According to an optimally tuned hybrid (PBE-based), La2O4Zn [Pnma, #62] has a tuned short-range exact-exchange mixing parameter of 24.8 % and a spread of the WF selected for tuning of 1.62 Å².
According to an optimally tuned hybrid (PBE-based), ordered In0.5GaAl0.5O3 [C2/c, #15] has a tuned short-range exact-exchange mixing parameter of 28.8 % and a spread of the WF selected for tuning of 0.96 Å².